DFT results

Co₂Pt₂NiAl, (010) slab, thickness: approx. 7 Å, indexing: ordered cell
functional: PBEsol
workfunction: 5.0 eV

Nb₉MoO₂₅(0 0 1) surface [C2], O-terminated, with NbO and O beneath
functional: r²SCAN+U
workfunction: 4.5 eV

TiNb₂C₂(011̄8) surface [R3̄m]
functional: r2SCAN
workfunction: 3.7 eV

SrRuO3 [I4/mcm], (110) surface, ending in Sr2O2 over O
functional: r2SCAN
workfunction: 2.2 eV
expt.: SrRuO3 (perovskite, Pnma): work function = 5.2 eV

Rh₅Cu(0 1 0) surface [C2/m], slab thickness = 5.6 Å
functional: PBEsol
workfunction: 5.1 eV

C1b MnPtSb(1 0 0) surface, terminated by half a layer of Pt, with MnSb beneath
functional: r2SCAN
workfunction: 4.6 eV

NbMnCoGa, (110) slab, ca. 10 Å thick, outermost cobalt exchanged for iron
functional: r2SCAN
remark: doubtful
workfunction: 4.5 eV

TiTa₃C₄(1 0 0) surface [Pm3̄m], TiTaC₂-terminated, with Ta₂C₂ beneath
functional: r2SCAN
workfunction: 3.7 eV

CuGe₂P₃(1 0 0) surface [Imm2], slab thickness = 7.6 Å
functional: r²SCAN+rVV10
workfunction: 5.2 eV

Co2Ni13 [P-1], (2-10) surface
functional: r2SCAN
workfunction: 4.9 eV

SrSbAs₂(1 1 1) surface [C2/m]
functional: r²SCAN+rVV10
workfunction: 4.6 eV

Nb₄FeSi(0 0 1) surface [P4/mcc], terminated by 4 Nb, with FeSi beneath
functional: r2SCAN
workfunction: 4.1 eV